DFT results

According to r²SCAN, monoclinic NaTl₃Cu₄Te₂O₁₂ (C2/m) has a formation energy of -1.0 eV per atom.
According to r2SCAN+rVV10, rhombohedral Hf₂PS₂ (R3̄m) has a formation energy of -1.6 eV per atom.
According to PBEsol, tetragonal Mn₄Co₂SiGe (P4̄m2) has a formation energy of -0.3 eV per atom.
According to PET-OMat-S (machine-learned potential), cubic ordered CaMg₀.₇₅Cd₀.₂₅ (Im3̄m) has a formation energy of -0.1 eV per atom.
According to rev-vdW-DF2, monoclinic ZnWO₄ (C2/c) has a formation energy of -2.0 eV per atom. In experiments on ZnWO4 (sanmartinite, P2/c), the formation enthalpy is -294.6 kcal/mol (298 K).
At the rVV10 level, rhombohedral Ni₃S₂ (R32) shows a formation energy of -0.3 eV per atom. When it is measured, the formation enthalpy is -47.5 kcal/mol (298 K, H2-H2S equilibrium).
At the optB88-vdW level, Hf3Mn2Pd (P4/mmm) (remark: doubtful: it includes the strain energy of another functional's geometry) shows a formation energy of -0.4 eV per atom.
At the vdW-DF-cx level, rock-salt GdAs shows a formation energy of -1.6 eV per atom. Measurements on it find a formation enthalpy of -74.4 kcal/mol (NaCl structure).
According to r²SCAN, monoclinic BaSrSc₂Se₆ (Cm) has a formation energy of -1.9 eV per atom.
At the SevenNet-l3i5 (machine-learned potential) level, orthorhombic La₂ScSn₂ (Immm) shows a formation energy of -0.7 eV per atom.
At the r2SCAN+rVV10 level, monoclinic Rb₂TlLaCl₆ (P2₁/c) shows a formation energy of -2.3 eV per atom.
According to OFR2, orthorhombic CaIrGaSn (Cmc2₁) (remark: doubtful: it includes the strain energy of another functional's geometry) has a formation energy of -0.6 eV per atom.